Computed values

CaLa4Al2 (R-3m) by r2SCAN meta-GGA -> unit cell volume (hexagonal axes) 667.8 Å³, number of atoms in the cell 21
VRuCo2 (P4/mmm) by r2SCAN meta-GGA -> unit cell volume (4 atoms) 46.08 Å³, volume per atom 11.52 Å³
GaFeO3 (Pm-3m) by PBE+U (remark: doubtful) -> unit cell volume (Z = 1) 54.48 Å³
LiMg2PCl2 (P-3m1) by r2SCAN+rVV10 -> unit cell volume 129.4 Å³, number of atoms in the cell 6
LaZnSn (P-6m2) by r2SCAN meta-GGA -> unit cell volume (6 atoms) 158.6 Å³
ScTi2N (R-3m) by r2SCAN meta-GGA -> unit cell volume (hexagonal axes) 180.4 Å³, number of formula units Z 3
GaSb (Fm-3m) by PET-OMat-S (machine-learned potential) -> unit cell volume 192.9 Å³, number of atoms in the cell 8
ordered Cd0.5Hg0.25Mg0.25Te (Pmm2) by HISS -> unit cell volume (8 atoms) 275.3 Å³
α-Ti (P63/mmc) by CHGNet 0.3.0 (machine-learned potential) -> unit cell volume 34.87 Å³, number of atoms in the cell 2
Li2GeSe2Te (Imm2) by HSE06 hybrid DFT -> unit cell volume (12 atoms) 309.5 Å³
HfIr (P4/mmm) by WC -> unit cell volume 34.18 Å³, number of formula units Z 1
Ti2Ag (I4/mmm) by r2SCAN meta-GGA -> unit cell volume (Z = 2) 102.5 Å³
V3WGe8 (Immm) by PET-OMat-S (machine-learned potential) -> unit cell volume (24 atoms) 361.6 Å³
Hg6SSe2Te3 (Pm) by r2SCAN+rVV10 -> unit cell volume 373.0 Å³, number of atoms in the cell 12
ordered Mg0.5Zn0.5O (Pmc21) by PET-OMat-S+D3(BJ) (machine-learned potential) -> unit cell volume 96.08 Å³, number of atoms in the cell 8
Zn3CdO4 (Pm-3m) by DFT (PBEsol) -> unit cell volume 86.00 Å³, number of formula units Z 1
Ta3Pt (Pm-3n) by MACE-MPA-0 (machine-learned potential) -> unit cell volume (Z = 2) 136.7 Å³
MgZn2O3 (P-4m2) by PET-OMAD-S (machine-learned potential) -> unit cell volume (Z = 2) 142.2 Å³, volume per atom 11.85 Å³
Li2HCl (R-3m) by vdW-DF-cx -> unit cell volume (hexagonal axes, 12 atoms) 159.0 Å³
TlSbSe2 (R-3m) by r2SCAN meta-GGA -> unit cell volume (hexagonal axes, Z = 3) 346.1 Å³
Sc3SeTe2 (C2/m) by PET-OMAD-S (machine-learned potential) -> unit cell volume (Z = 2) 273.2 Å³
Sc2Fe2Ga (Immm) by r2SCAN meta-GGA -> unit cell volume (10 atoms) 167.1 Å³
TaTi2Al6 (C222) by PET-MAD-S 1.6 (machine-learned potential) -> unit cell volume (18 atoms) 295.8 Å³
Li3NiCoMnO6 (C2) by AM05 -> unit cell volume (Z = 2) 198.5 Å³, volume per atom 8.270 Å³
Sn5Te6 (R-3m) by optB86b-vdW -> unit cell volume (hexagonal axes) 1057 Å³, number of formula units Z 3
ordered AlP0.4As0.6 (Cm) by PET-OMAD-S (machine-learned potential) -> unit cell volume (20 atoms) 437.2 Å³
As2TeS2 (P21) by r2SCAN+rVV10 -> unit cell volume 265.0 Å³, number of formula units Z 2, volume per atom 26.50 Å³
Li2GeMoO6 (R3) by r2SCAN meta-GGA -> unit cell volume (hexagonal axes, Z = 3) 282.6 Å³
In6N2P3As (P3m1) by MACE-MPA-0 (machine-learned potential) -> unit cell volume 277.9 Å³, number of formula units Z 1
Ga2AlAs3 (Imm2) by DFT (PBE) -> unit cell volume (Z = 2) 284.4 Å³, volume per atom 23.70 Å³
Cr2RuS5 (C2/c) by r2SCAN+rVV10 -> unit cell volume 2570 Å³, number of formula units Z 20, volume per atom 16.06 Å³
ordered Sn0.25Si0.5Ge0.25 (P3m1) by DFT-LDA -> unit cell volume (4 atoms) 92.79 Å³